crystal; space group; system; functional; remark; result
RbAu(IO3)4; C2; at 300 K; DFT-r2SCAN; -; "median mean free path Λ of thermal energy carriers 12 nm; κ-weighted median phonon speed 1.6 km/s; median phonon scattering time for heat-carrying modes 6.9 ps"
In7AlSb8; F-43m; -; r²SCAN+rVV10; -; "∂E_g/∂p 133 meV/GPa; theoretical band gap volume deformation potential -6.30 eV; incompressibility K 47.4 GPa"
cubic Mg6CrO8; Fm-3m; -; r²SCAN+U shifted to the HSE06 gap; -; "photon energy hν at the 10 per micron onset of direct absorption 3.14 eV; α_dir(589 nm) 0.00 per μm; ideal PCE at 0.5 μm absorber thickness (direct transitions only) 4.5 %"
orthorhombic Fe3Ni3Pt2; Pmmm; -; DFT-r2SCAN; -; "plasma energy ħω_p 5.69 eV; root-mean-square Fermi velocity 5.73 ×10⁵ m/s; ρ_0 × λ 11.6 ×10⁻¹⁶ Ω m²; plasma frequency along the direction where it is lowest 5.49 eV; max. plasma freq. 5.84 eV; resistivity–mean free path product along the best axis 10.1 ×10⁻¹⁶ Ω m²"
rhombohedral MgSc2HfO6; R-3; -; DFT (LDA); -; bulk modulus B 135 GPa
PbAc3Ga5O14; P321; -; DFT-r2SCAN; -; "root-mean-square displacement of Pb along one axis at 0 K 0.029 angstrom; root-mean-square displacement of Ga along one axis at 0 K 0.038 angstrom; root-mean-square displacement of Ac along one axis at 0 K 0.031 angstrom; root-mean-square displacement of O along one axis at 0 K 0.060 angstrom"
tetragonal MgZn3Se4; I-42m; Zn self-interstitial; r²SCAN with HSE06 band edges; further charges may be stable; free-to-bound emission linewidth at 300 K (hole capture in charge state +1) 0.41 eV
trigonal YSc2O3; P-3m1; -; MACE-MPA-0 (machine-learned potential); -; ΔH_f -2.96 eV/atom
tetragonal HfVPt6; P4/mmm; -; DFT-r2SCAN; -; "η_Q(Hf) 0.00; electric field gradient (EFG) V_zz at vanadium nuclei 0.70 ×10²¹ V/m²; η_Q(V) 0.00"
triclinic KOs2O6; P-1; -; DFT-r2SCAN; -; ΔH_f -1.34 eV/atom
orthorhombic Ca(NH3)2Cl2; Imma; -; r²SCAN+rVV10 shifted to the HSE06 gap; -; "refractive index in the long-wavelength limit 1.58; electronic part of the relative permittivity (ε_el) 2.51; 589 nm refractive index 1.60; long-wavelength Δn 0.044; birefringence at a wavelength of 589 nm 0.046; Abbe number V_d 52"
orthorhombic In2Al2P3As; Cmm2; Cd replacing Al, 1 out of 8; DFT-PBEsol; -; "theoretical width of the largest electronic gap close to E_F 1.175 eV; theoretical energy separation between the highest filled and lowest empty states 0.000 eV"